Computed values

Mg2HgCdTe4 (space group I-42m)
functional: r²SCAN+rVV10
volume of the conventional unit cell: 546.6 Å³
number of formula units Z: 2

TiZrN2 (space group P-6m2)
functional: rSCAN
volume of the conventional unit cell: 43.04 Å³
number of formula units Z: 1

delta′-Al3Li
functional: r²SCAN
volume of the conventional unit cell (Z = 1): 64.04 Å³

Ta3Sb (space group P4/mmm)
functional: r²SCAN
volume of the conventional unit cell: 74.88 Å³
number of atoms in the cell: 4

SnGe (space group Imm2)
functional: r²SCAN
volume of the conventional unit cell: 460.9 Å³
number of formula units Z: 8

Co2Ge3O8 (space group C2/m)
functional: GGA-PBEsol
volume of the conventional unit cell: 269.1 Å³
number of atoms in the cell: 26
volume per atom: 10.35 Å³

NbZr2Hf2N5 (space group I4/mmm)
functional: GGA-PBE
volume of the conventional unit cell (Z = 2): 233.7 Å³

Cu2PbO2 (space group C2/c)
functional: r²SCAN+rVV10
volume of the conventional unit cell: 293.8 Å³
number of formula units Z: 4
volume per atom: 14.69 Å³

C14H11DyN2O11 (space group P-1)
functional: r²SCAN+rVV10
volume of the conventional unit cell (Z = 2): 751.9 Å³

GaBAl4N6 (space group Cm)
functional: DFT-LDA
volume of the conventional unit cell (Z = 2): 229.9 Å³

Co6Nb6Ta (space group R-3m)
functional: r²SCAN
volume of the conventional unit cell (hexagonal axes): 549.4 Å³
number of atoms in the cell: 39
volume per atom: 14.09 Å³

tetragonal CdAg2I4 (space group I-42m)
functional: GFN1-xTB (tight binding)
volume of the conventional unit cell (14 atoms): 530.5 Å³